Calculated properties

At the HSE12 level, the (001) surface plane of nickel boride (Ni2B) [Pnma, No. 62] (9.3 Å slab) (remark: doubtful: it includes the strain energy of another functional's geometry) shows a surface energy per unit area of 2.1 J m-2.

According to r2SCAN+rVV10, ThNI [P4/nmm, No. 129] (at a temperature of 600 K) has a heat-carrier mean free path (median) of 12 nm, a κ-weighted median phonon speed of 2.2 km/s and a median relaxation time of heat-carrying phonons of 6.8 ps.